[WC] zinc-blende AlN: cell volume V (Z = 4) = 84.31 Å³
[r2SCAN meta-GGA] Zn3Cd2S2Se3 (space group Imm2, No. 44): cell volume V = 473.1 Å³, number of formula units Z = 2
[r2SCAN meta-GGA] Cu4MgP2 (space group P42/mnm, No. 136): cell volume V = 189.6 Å³, number of atoms in the cell = 14, volume per atom = 13.54 Å³
[DFT (PBE)] NbHfCN (space group R3m, No. 160): cell volume V (hexagonal axes) = 139.3 Å³, number of formula units Z = 3, volume per atom = 11.61 Å³
[PET-OMAD-S (machine-learned potential)] wurtzite MgS: cell volume V (4 atoms) = 90.14 Å³
[r2SCAN meta-GGA] CdS2O7 (space group P21, No. 4): cell volume V (20 atoms) = 302.8 Å³, volume per atom = 15.14 Å³
[MACE-MPA-0 (machine-learned potential)] Heusler AlRu2Ti: cell volume V (Z = 4) = 228.0 Å³
[r2SCAN meta-GGA] Zn4SeTe3 (space group P-4m2, No. 115): cell volume V = 216.0 Å³, number of formula units Z = 1
[r2SCAN meta-GGA] Mg3RuRh2Sn3 (space group P-62m): cell volume V = 161.1 Å³, number of formula units Z = 1
[PET-OMat-S (machine-learned potential)] Al3Co5 (space group P3m1, No. 156): cell volume V (Z = 1) = 97.63 Å³
[r2SCAN meta-GGA] LiY2Al (space group Fm-3m): cell volume V (Z = 4) = 390.4 Å³
[r2SCAN meta-GGA] Pd3InSn2 (space group P-6m2): cell volume V (Z = 1) = 123.0 Å³
[HSE06 hybrid DFT] GaAl2As3 (space group P63mc): cell volume V (Z = 2) = 274.5 Å³
[optPBE-vdW] Be2Cs2Br5Cl (space group Cm, No. 8): cell volume V (20 atoms) = 660.7 Å³
[MACE-MPA-0 (machine-learned potential)] TiNa2TeO6 (space group R3, No. 146): cell volume V (hexagonal axes, Z = 3) = 387.1 Å³
[DFT (PBEsol)] ordered Sc0.5Al0.5N (space group P3m1, No. 156): cell volume V (4 atoms) = 48.87 Å³